Crystal & Symmetry & Method & Result & measured \\
\hline
spinel Lu$_2$MnS$_4$ & - & HSE06 hybrid DFT & optical permittivity ε$_{opt}$ 5.30; refr. index 2.30; linear birefringence 0.000; normal-incidence reflectance below the band gap 0.155; clamped-ion polarisability 22.7 Å³ per formula unit & - \\
BaSi$_6$ON$_8$ & Imm2 & HSE06 hybrid DFT & optical permittivity ε$_{opt}$ 3.87; refr. index 1.97; linear birefringence 0.016; normal-incidence reflectance below the band gap 0.106; clamped-ion polarisability 22.3 Å³ per formula unit & - \\
Ba3MgGeN4 & Pnna & HSE06 hybrid DFT & optical permittivity ε$_{opt}$ 5.65; refr. index 2.38; linear birefringence 0.034; normal-incidence reflectance below the band gap 0.166; clamped-ion polarisability 24.2 Å³ per formula unit & - \\
Ag$_2$TiTe$_3$O$_{12}$ & C2/m & HSE06 hybrid DFT & optical permittivity ε$_{opt}$ 3.80; refr. index 1.95; linear birefringence 0.114; normal-incidence reflectance below the band gap 0.103; clamped-ion polarisability 30.0 Å³ per formula unit & - \\
Tm2S3 & Ia-3 & r2SCAN meta-GGA & optical permittivity ε$_{opt}$ 5.46; lattice contribution to the permittivity ε$_{latt}$ 6.79; refr. index 2.34; linear birefringence 0.000; normal-incidence reflectance below the band gap 0.160; clamped-ion polarisability 17.4 Å³ per formula unit & - \\
Mg$_2$SeS & I$\bar{4}$2d & HSE06 hybrid DFT & optical permittivity ε$_{opt}$ 3.98; refr. index 2.00; linear birefringence 0.001; normal-incidence reflectance below the band gap 0.111; clamped-ion polarisability 11.6 Å³ per formula unit & - \\
KSbClF$_3$ & Pbca & HSE06 hybrid DFT & optical permittivity ε$_{opt}$ 2.67; refr. index 1.63; linear birefringence 0.093; normal-incidence reflectance below the band gap 0.058; clamped-ion polarisability 10.1 Å³ per formula unit & - \\
TiTa(PO$_4$)$_3$ & R3c & r2SCAN meta-GGA & optical permittivity ε$_{opt}$ 3.33; lattice contribution to the permittivity ε$_{latt}$ 8.20; refr. index 1.83; linear birefringence 0.041; normal-incidence reflectance below the band gap 0.085; clamped-ion polarisability 24.7 Å³ per formula unit & - \\
Cs$_2$Al$_2$Si$_3$O$_{10}$ & Fdd2 & HSE06 hybrid DFT & optical permittivity ε$_{opt}$ 2.35; refr. index 1.53; linear birefringence 0.017; normal-incidence reflectance below the band gap 0.044; clamped-ion polarisability 20.7 Å³ per formula unit & - \\
YAgP$_2$S$_6$ & P$\bar{3}$1c & HSE06 hybrid DFT & optical permittivity ε$_{opt}$ 5.22; refr. index 2.28; linear birefringence 0.363; normal-incidence reflectance below the band gap 0.153; clamped-ion polarisability 31.3 Å³ per formula unit & - \\
Zr$_2$FeNiSb$_2$ & R3m & r2SCAN meta-GGA & optical permittivity ε$_{opt}$ 19.0; lattice contribution to the permittivity ε$_{latt}$ 9.45; refr. index 4.36; linear birefringence 0.010; normal-incidence reflectance below the band gap 0.393; clamped-ion polarisability 23.1 Å³ per formula unit & - \\
RhTeCl & C2/m & HSE06 hybrid DFT & optical permittivity ε$_{opt}$ 8.60; refr. index 2.93; linear birefringence 0.762; normal-incidence reflectance below the band gap 0.241; clamped-ion polarisability 11.9 Å³ per formula unit & - \\
MnAlSi & I4mm & HSE06 hybrid DFT & optical permittivity ε$_{opt}$ 16.7; refr. index 4.09; linear birefringence 0.067; normal-incidence reflectance below the band gap 0.369; clamped-ion polarisability 7.14 Å³ per formula unit & - \\
CaZrV$_2$O$_8$ & I$\bar{4}$m2 & r2SCAN meta-GGA & optical permittivity ε$_{opt}$ 4.39; lattice contribution to the permittivity ε$_{latt}$ 11.1; refr. index 2.10; linear birefringence 0.224; normal-incidence reflectance below the band gap 0.125; clamped-ion polarisability 19.1 Å³ per formula unit & - \\
Y$_3$BiO$_7$ & Cmcm & HSE06 hybrid DFT & optical permittivity ε$_{opt}$ 4.15; refr. index 2.04; linear birefringence 0.052; normal-incidence reflectance below the band gap 0.117; clamped-ion polarisability 18.6 Å³ per formula unit & - \\
gallium(II) telluride (GaTe) & R3m & r2SCAN and r2SCAN+rVV10 & optical permittivity ε$_{opt}$ 8.56; lattice contribution to the permittivity ε$_{latt}$ 1.68; refr. index 2.93; linear birefringence 0.400; normal-incidence reflectance below the band gap 0.241; clamped-ion polarisability 10.4 Å³ per formula unit & GaTe (C2/m): electronic permittivity 6.2 \\
calcium dihydrogen diphosphate (CaH$_2$P$_2$O$_7$) & C2/c & r2SCAN meta-GGA & optical permittivity ε$_{opt}$ 2.41; lattice contribution to the permittivity ε$_{latt}$ 3.53; refr. index 1.55; linear birefringence 0.082; normal-incidence reflectance below the band gap 0.047; clamped-ion polarisability 10.9 Å³ per formula unit & CaH2P2O7 (phase not stated): refractive index 1.518 (at 589 nm, along c) \\
InAl$_3$(BO$_3$)$_4$ & R32 & r2SCAN meta-GGA & optical permittivity ε$_{opt}$ 3.18; lattice contribution to the permittivity ε$_{latt}$ 5.95; refr. index 1.78; linear birefringence 0.092; normal-incidence reflectance below the band gap 0.079; clamped-ion polarisability 17.7 Å³ per formula unit & - \\
iodine oxide trifluoride (IOF$_3$) & P2$_1$2$_1$2$_1$ & HSE06 hybrid DFT & optical permittivity ε$_{opt}$ 2.86; refr. index 1.69; linear birefringence 0.084; normal-incidence reflectance below the band gap 0.066; clamped-ion polarisability 6.76 Å³ per formula unit & - \\
Sr$_3$Ga$_3$N$_5$ & P$\bar{1}$ & r2SCAN meta-GGA & optical permittivity ε$_{opt}$ 5.64; lattice contribution to the permittivity ε$_{latt}$ 11.2; refr. index 2.37; linear birefringence 0.057; normal-incidence reflectance below the band gap 0.166; clamped-ion polarisability 24.4 Å³ per formula unit & - \\
kotoite-type nickel orthoborate & - & HSE06 hybrid DFT & optical permittivity ε$_{opt}$ 3.61; refr. index 1.90; linear birefringence 0.056; normal-incidence reflectance below the band gap 0.096; clamped-ion polarisability 11.1 Å³ per formula unit & - \\
Ba6SeS5 & C2/m & r2SCAN and r2SCAN+rVV10 & optical permittivity ε$_{opt}$ 4.48; lattice contribution to the permittivity ε$_{latt}$ 8.12; refr. index 2.12; linear birefringence 0.000; normal-incidence reflectance below the band gap 0.128; clamped-ion polarisability 51.1 Å³ per formula unit & - \\
rhombohedral sodium hexafluoroarsenate & R$\bar{3}$ & r2SCAN meta-GGA & optical permittivity ε$_{opt}$ 1.85; lattice contribution to the permittivity ε$_{latt}$ 1.69; refr. index 1.36; linear birefringence 0.002; normal-incidence reflectance below the band gap 0.023; clamped-ion polarisability 5.71 Å³ per formula unit & - \\
In3AlSb4 & P-43m & HSE06 hybrid DFT & optical permittivity ε$_{opt}$ 12.5; refr. index 3.53; linear birefringence 0.000; normal-incidence reflectance below the band gap 0.312; clamped-ion polarisability 50.2 Å³ per formula unit & - \\
Rb2HgO2 & I4/mmm & HSE06 hybrid DFT & optical permittivity ε$_{opt}$ 2.84; refr. index 1.68; linear birefringence 0.211; normal-incidence reflectance below the band gap 0.065; clamped-ion polarisability 11.0 Å³ per formula unit & - \\
C$_8$H$_8$Cl$_2$CoN$_4$ & I4$_1$22 & HSE06 hybrid DFT & optical permittivity ε$_{opt}$ 2.89; refr. index 1.70; linear birefringence 0.018; normal-incidence reflectance below the band gap 0.067; clamped-ion polarisability 24.1 Å³ per formula unit & - \\
salesite (basic copper iodate) & - & r2SCAN+rVV10 and HSE06 & optical permittivity ε$_{opt}$ 3.88; lattice contribution to the permittivity ε$_{latt}$ 4.82; refr. index 1.97; linear birefringence 0.287; normal-incidence reflectance below the band gap 0.107; clamped-ion polarisability 9.69 Å³ per formula unit & refractive index 2.07 (salesite, at 589 nm, single value) \\
LuCrO4 & I4122 & HSE06 hybrid DFT & optical permittivity ε$_{opt}$ 4.21; refr. index 2.05; linear birefringence 0.225; normal-incidence reflectance below the band gap 0.119; clamped-ion polarisability 9.34 Å³ per formula unit & - \\
WOCl4 & I4 & r2SCAN and r2SCAN+rVV10 & optical permittivity ε$_{opt}$ 4.14; lattice contribution to the permittivity ε$_{latt}$ 1.85; refr. index 2.04; linear birefringence 0.103; normal-incidence reflectance below the band gap 0.116; clamped-ion polarisability 16.9 Å³ per formula unit & - \\
La$_3$AuSnS$_7$ & P6$_3$ & HSE06 hybrid DFT & optical permittivity ε$_{opt}$ 6.66; refr. index 2.58; linear birefringence 0.040; normal-incidence reflectance below the band gap 0.195; clamped-ion polarisability 45.0 Å³ per formula unit & - \\
Zn$_2$Ti$_3$O$_8$ & P6$_3$mc & HSE06 hybrid DFT & optical permittivity ε$_{opt}$ 4.67; refr. index 2.16; linear birefringence 0.335; normal-incidence reflectance below the band gap 0.135; clamped-ion polarisability 18.6 Å³ per formula unit & - \\
Sr$_4$V$_2$O$_9$ & P$\bar{3}$c1 & HSE06 hybrid DFT & optical permittivity ε$_{opt}$ 3.98; refr. index 1.99; linear birefringence 0.031; normal-incidence reflectance below the band gap 0.110; clamped-ion polarisability 25.3 Å³ per formula unit & - \\